1. magnesium cobalt copper oxide (Mg2CoCu3O6) (Pm, monoclinic), up-up-down magnetic order: DFT-PBEsol net magnetic moment μ 0.05 μB per atom
2. calcium nickel carbide (Ca2NiC2) (C2/c, monoclinic): DFT-r2SCAN EFG Vzz (Ca) 3.43 ×10²¹ V/m², electric field gradient asymmetry η at the calcium nucleus 0.44, unsigned quadrupole coupling constant (QCC) of Ca 3.39 MHz, highest-frequency Ca NQR line 0.712 MHz, EFG Vzz (Ni) -4.93 ×10²¹ V/m², electric field gradient asymmetry η at the nickel nucleus 0.13
3. Si5C (I-4m2, tetragonal): DFT-r2SCAN DOS within ~0.2 eV of EF 0.032 states/eV per atom
4. lanthanum cobalt phosphide (LaCo2P) (Cmmm, orthorhombic): DFT-PBEsol formation energy per atom -0.69 eV atom⁻¹